Calculated properties

- C20H8F12N2O8Ru2 (space group P-1): r2SCAN+rVV10 field gradient Vzz (N) -6.99 ×10²¹ V/m², field gradient's asymmetry (N) 0.24, quadrupole coupling size (N) 3.45 MHz, highest NQR line (N) 2.80 MHz, field gradient Vzz (Ru) 7.04 ×10²¹ V/m², field gradient's asymmetry (Ru) 0.20
- LaMg2GaSi (space group I4mm): r2SCAN meta-GGA field gradient Vzz (La) 6.12 ×10²¹ V/m², field gradient's asymmetry (La) 0.00, quadrupole coupling size (La) 30.5 MHz, highest NQR line (La) 6.53 MHz, field gradient Vzz (Mg) -0.69 ×10²¹ V/m², field gradient's asymmetry (Mg) 0.29
- MgFeP2O7 (space group P-1): r2SCAN+U field gradient Vzz (Mg) -1.17 ×10²¹ V/m², field gradient's asymmetry (Mg) 0.54, quadrupole coupling size (Mg) 5.61 MHz, highest NQR line (Mg) 1.60 MHz, field gradient Vzz (Fe) 15.3 ×10²¹ V/m², field gradient's asymmetry (Fe) 0.63
- Bi2CoO5 (space group C2/c): r2SCAN+U field gradient Vzz (Co) -12.9 ×10²¹ V/m², field gradient's asymmetry (Co) 0.73, quadrupole coupling size (Co) 131 MHz, highest NQR line (Co) 26.5 MHz
- Nb2Pd8Ge (space group Immm): r2SCAN meta-GGA field gradient Vzz (Nb) -6.44 ×10²¹ V/m², field gradient's asymmetry (Nb) 0.06, quadrupole coupling size (Nb) 49.8 MHz, highest NQR line (Nb) 8.30 MHz, field gradient Vzz (Ge) 9.52 ×10²¹ V/m², field gradient's asymmetry (Ge) 0.70
- Rh2GaAl8 (space group C2/m): r2SCAN meta-GGA field gradient Vzz (Rh) -2.45 ×10²¹ V/m², field gradient's asymmetry (Rh) 0.60, field gradient Vzz (Ga) -3.82 ×10²¹ V/m², field gradient's asymmetry (Ga) 0.57, quadrupole coupling size (Ga) 15.8 MHz, highest NQR line (Ga) 8.32 MHz
- Pd3PtIn2 (space group Cmmm): r2SCAN meta-GGA field gradient Vzz (In) -2.70 ×10²¹ V/m², field gradient's asymmetry (In) 0.42, quadrupole coupling size (In) 50.3 MHz, highest NQR line (In) 8.26 MHz
- CrZrNbO6 (space group P42nm): r2SCAN+U field gradient Vzz (Cr) 1.17 ×10²¹ V/m², field gradient's asymmetry (Cr) 0.38, quadrupole coupling size (Cr) 4.23 MHz, highest NQR line (Cr) 2.17 MHz, field gradient Vzz (Zr) 6.96 ×10²¹ V/m², field gradient's asymmetry (Zr) 0.30
- Na3Sr2TaO6 (space group C2/m): r2SCAN meta-GGA field gradient Vzz (Sr) 8.29 ×10²¹ V/m², field gradient's asymmetry (Sr) 0.33, quadrupole coupling size (Sr) 61.1 MHz, highest NQR line (Sr) 10.1 MHz, field gradient Vzz (Ta) -3.54 ×10²¹ V/m², field gradient's asymmetry (Ta) 0.22
- ordered Cs1.5Rb0.5AuAs (space group Pm): r2SCAN+rVV10 field gradient Vzz (Rb) -2.01 ×10²¹ V/m², field gradient's asymmetry (Rb) 0.57, quadrupole coupling size (Rb) 6.50 MHz, highest NQR line (Rb) 3.42 MHz
- HfWZn4 (space group F-43m): r2SCAN meta-GGA field gradient Vzz (Hf) 0.00 ×10²¹ V/m², field gradient Vzz (W) 0.00 ×10²¹ V/m², field gradient Vzz (Zn) 5.29 ×10²¹ V/m², field gradient's asymmetry (Zn) 0.00, quadrupole coupling size (Zn) 15.6 MHz, highest NQR line (Zn) 4.68 MHz
- Ba3CaAm2O9 (space group P-3m1): r2SCAN meta-GGA field gradient Vzz (Ca) -0.068 ×10²¹ V/m², field gradient's asymmetry (Ca) 0.00, quadrupole coupling size (Ca) 0.067 MHz, highest NQR line (Ca) 0.014 MHz
- Ti6Ge2Si (space group P-62m): r2SCAN meta-GGA field gradient Vzz (Ge) 8.18 ×10²¹ V/m², field gradient's asymmetry (Ge) 0.00, quadrupole coupling size (Ge) 38.8 MHz, highest NQR line (Ge) 6.46 MHz, field gradient Vzz (Si) -1.61 ×10²¹ V/m², field gradient's asymmetry (Si) 0.00
- Ta2Cr3B4 (space group P21/c): r2SCAN meta-GGA field gradient Vzz (Ta) 10.7 ×10²¹ V/m², field gradient's asymmetry (Ta) 0.32, quadrupole coupling size (Ta) 823 MHz, highest NQR line (Ta) 175 MHz
- Ca3PdAl3Ge2 (space group P-62m): r2SCAN meta-GGA field gradient Vzz (Ca) -0.50 ×10²¹ V/m², field gradient's asymmetry (Ca) 0.33, quadrupole coupling size (Ca) 0.490 MHz, highest NQR line (Ca) 0.104 MHz, field gradient Vzz (Al) -1.89 ×10²¹ V/m², field gradient's asymmetry (Al) 0.35
- Ti2VAl3 (space group Cmmm): r2SCAN meta-GGA field gradient Vzz (Ti) 2.62 ×10²¹ V/m², field gradient's asymmetry (Ti) 0.13, quadrupole coupling size (Ti) 15.6 MHz, highest NQR line (Ti) 3.35 MHz, field gradient Vzz (V) -1.41 ×10²¹ V/m², field gradient's asymmetry (V) 0.81
- C10H12MnO4P (space group P-1): r2SCAN+rVV10 field gradient Vzz (Mn) -0.99 ×10²¹ V/m², field gradient's asymmetry (Mn) 0.88, quadrupole coupling size (Mn) 7.86 MHz, highest NQR line (Mn) 2.12 MHz, field gradient Vzz (P) 3.82 ×10²¹ V/m², field gradient's asymmetry (P) 0.65
- La8RuRh3 (space group C222): r2SCAN meta-GGA field gradient Vzz (Ru) 1.37 ×10²¹ V/m², field gradient's asymmetry (Ru) 0.00, quadrupole coupling size (Ru) 15.2 MHz, highest NQR line (Ru) 4.57 MHz
- ordered Cs0.5Na0.5BaCl3 (space group R3): r2SCAN+rVV10 field gradient Vzz (Cs) 6.68 ×10²¹ V/m², field gradient's asymmetry (Cs) 0.00, quadrupole coupling size (Cs) 0.554 MHz, highest NQR line (Cs) 0.119 MHz, field gradient Vzz (Na) 0.019 ×10²¹ V/m², field gradient's asymmetry (Na) 0.00
- MgPtAl4 (space group Cmcm): r2SCAN meta-GGA field gradient Vzz (Mg) 2.21 ×10²¹ V/m², field gradient's asymmetry (Mg) 0.45, quadrupole coupling size (Mg) 10.6 MHz, highest NQR line (Mg) 3.08 MHz
- NiIr (space group R-3m): r2SCAN meta-GGA field gradient Vzz (Ni) 1.41 ×10²¹ V/m², field gradient's asymmetry (Ni) 0.00, quadrupole coupling size (Ni) 5.52 MHz, highest NQR line (Ni) 2.76 MHz
- ZrNb2As (space group Cmcm): r2SCAN meta-GGA field gradient Vzz (Zr) 4.26 ×10²¹ V/m², field gradient's asymmetry (Zr) 0.90, quadrupole coupling size (Zr) 18.1 MHz, highest NQR line (Zr) 4.87 MHz, field gradient Vzz (Nb) -5.35 ×10²¹ V/m², field gradient's asymmetry (Nb) 0.49
- YbPt3Ga2 (space group P6/mmm): r2SCAN meta-GGA field gradient Vzz (Ga) -7.80 ×10²¹ V/m², field gradient's asymmetry (Ga) 0.00, quadrupole coupling size (Ga) 32.3 MHz, highest NQR line (Ga) 16.1 MHz
- ordered TiCu2Ga0.5Al0.5 (space group P4/mmm): r2SCAN meta-GGA field gradient Vzz (Cu) -0.43 ×10²¹ V/m², field gradient's asymmetry (Cu) 0.95, quadrupole coupling size (Cu) 2.27 MHz, highest NQR line (Cu) 1.29 MHz, field gradient Vzz (Ga) 0.31 ×10²¹ V/m², field gradient's asymmetry (Ga) 0.00